Computed values

According to r²SCAN with HSE06 band edges, the Ag self-interstitial in 3R-AgRhO₂ (Δμ at the growth limit of lowest defect ΔH_f) has a formation energy with Fermi level at valence band top (charge +1) of 1.88 eV and a formation energy with Fermi level at valence band top (charge 0) of 3.93 eV. At the r2SCAN meta-GGA level, HoNiC₂ (space group Amm2) shows a mean on site force constant (Ho) of 150 N/m, a mean on site force constant (Ni) of 239 N/m and a mean on site force constant (C) of 343 N/m. At the HSE06 hybrid DFT level, Tutton salt K₂Ni(SeO₄)₂·6H₂O shows a calculated least direct gap of 5.65 eV. According to r2SCAN meta-GGA, ScGaTeO₆ (space group P3̄1c) (600 K) has a cubic forces at classical thermal displacements percent of harmonic of 18, a four phonon percent of heat carrying phonons scattering of 5 and a tunnelling percent of conductivity of 10. According to r2SCAN meta-GGA, Ag2SiTe3 (space group Cc) has a density of 5.71 g/cm³, an energy above competing phases of 11 meV/atom and a cohesive energy of 2.97 eV/atom. According to r2SCAN meta-GGA, Hf₄Ti₂C₃Sb₃ (space group C2/c) has a formation energy of -0.8 eV/atom. According to r2SCAN meta-GGA, CaPtAs (space group I4₁md) has a rms displacement along one axis at 298 K (Ca) of 0.103 Å, a rms displacement along one axis at 298 K (Pt) of 0.093 Å and a rms displacement along one axis at 298 K (As) of 0.098 Å. At the r²SCAN+U level, BaFe2F7 (space group P-1) shows an elastic constant (C11) of 80.9 GPa, an elastic constant (C12) of 46.0 GPa, an elastic constant (C13) of 44.1 GPa, an elastic constant (C22) of 109 GPa, an elastic constant (C23) of 44.1 GPa and an elastic constant (C33) of 90.5 GPa. According to r²SCAN with HSE06 band edges, Zr-site Ti in HfZrO₄ (space group Cmmm) (Δμ at the growth limit of lowest defect ΔH_f) has a formation energy with Fermi level at valence band top (charge +2) of -0.30 eV, a formation energy with Fermi level at valence band top (charge +1) of -0.28 eV, a formation energy with Fermi level at valence band top (charge 0) of 0.32 eV, a formation energy with Fermi level at valence band top (charge -1) of 4.16 eV and a formation energy with Fermi level at valence band top (charge -2) of 9.06 eV. According to r2SCAN meta-GGA, a-P–Se–S (15 at.% P, 55 at.% Se and 30 at.% S) (remark: a learned potential made the glass) has a static dielectric constant of 7.51. According to r²SCAN+rVV10, AlP (110) deposited on RbNdO₂ (101̄4) has a work of separation of 0.99 J/m², a shortest distance across of 1.78 Å and an interface dipole of 3.49 eV. According to r²SCAN+rVV10, C₃H₁₀N₁₀O₂ (space group P1̄) has a mean Bader basin volume (C) of 6.3 Å³, a mean Bader basin volume (H) of 3.7 Å³, a mean Bader basin volume (O) of 15.5 Å³ and a mean Bader basin volume (N) of 12.5 Å³.